Formula & Space group & Case & Method & Remark & Result \\
\hline
Al2CrO5 & C2/c & at 600 K & r²SCAN+U & - & κ$_L$ along a 6.6 W m-1 K-1; κ$_{ph}$ ∥ b 6.8 W m-1 K-1; lattice thermal conductivity along [001] 7.8 W m-1 K-1 \\
GePS & Pnna & at 300 K & r²SCAN+rVV10 & - & κ$_L$ 7.9 W m-1 K-1; lattice thermal conductivity κ$_l$ in the absence of isotopic disorder 8.2 W m-1 K-1; lattice thermal conductivity at a grain size of 100 nm 4.4 W m-1 K-1; thermal diffusivity α (lattice only) 4.9 mm²/s; heat capacity at constant volume (C$_v$) 1.61 MJ/(m³ K); anharmonic phonon linewidth as a percentage of phonon frequency (weighted by heat capacity) 0.65 \\
FeSeO$_3$F & P2$_1$/c & at 300 K & r²SCAN+U & - & κ$_L$ along a 4.3 W m-1 K-1; κ$_{ph}$ ∥ b 3.9 W m-1 K-1; lattice thermal conductivity along [001] 5.7 W m-1 K-1 \\
La$_4$SbTe$_2$Se & P2/m & at 300 K & r²SCAN+rVV10 & metallic, and in good metals electrons carry most of the heat; the lattice part leaves out scattering by electrons, so may be too high & κ$_L$ 15 W m-1 K-1; lattice thermal conductivity κ$_l$ in the absence of isotopic disorder 16 W m-1 K-1; lattice thermal conductivity at a grain size of 100 nm 9.2 W m-1 K-1; thermal diffusivity α (lattice only) 12 mm²/s; heat capacity at constant volume (C$_v$) 1.24 MJ/(m³ K); anharmonic phonon linewidth as a percentage of phonon frequency (weighted by heat capacity) 0.63 \\